According to PBEsol, nickel monosilicide (P6_3/mmc) has a conventional cell volume (Z = 2) of 49.78 Å³.

At the PBEsol level, Tl2Au2SnS4 (Ibam) shows a unit cell volume of 886.9 Å³ and a number of atoms in the cell of 36.

According to PBEsol, YbTh31 (Pm-3m) has a unit cell volume of 969.3 Å³ and a number of formula units Z of 1.

At the SevenNet-l3i5 (machine-learned potential) level, platinum monoboride (P-3m1) shows a unit-cell volume (Z = 2) of 45.24 Å³ and a volume per atom of 11.31 Å³.

According to r2SCAN, Ta5Rh (P4/mmm) has a cell volume V of 103.5 Å³ and a number of formula units Z of 1.

At the PBEsol level, rocksalt barium telluride (Fm-3m) shows a unit-cell volume of 336.8 Å³ and a number of formula units Z of 4.

According to PBE+rVV10L, C15 ZrW2 has a cell volume (Z = 8) of 445.7 Å³.

According to r2SCAN, NaRh5P3 (Cmcm) has a unit cell volume (Z = 4) of 563.0 Å³.

At the rev-vdW-DF2 level, strontium bromide (R-3m) shows a volume of the unit cell (hexagonal axes, Z = 6) of 654.2 Å³.

According to PBEsol, SrGaSnH (P3m1) has a volume of the conventional unit cell of 85.09 Å³ and a number of formula units Z of 1.

According to PBEsol, CrNi5 (Cmmm) has a unit cell volume (12 atoms) of 125.6 Å³ and a volume per atom of 10.47 Å³.

At the r2SCAN+rVV10 level, NaScGa2I6 (R3) shows a cell volume V (hexagonal axes, 30 atoms) of 1117 Å³.